We ran MS2 on tetragonal V5Si3 and found that its cell volume is 409.3 Å³, its number of atoms in the cell is 32 and its volume per atom is 12.79 Å³.
When rock salt TlCl is calculated with HSEsol, the cell volume is 258.5 Å³, the number of formula units Z is 4 and the volume per atom is 32.31 Å³.
We ran r2SCAN on CsGdO2 (space group P63/mmc) and found that its cell volume (Z = 2) is 153.0 Å³ and its volume per atom is 19.13 Å³.
We ran r2SCAN on CaLaMgTaO6 (space group R3) and found that its cell volume (hexagonal axes, 30 atoms) is 371.4 Å³.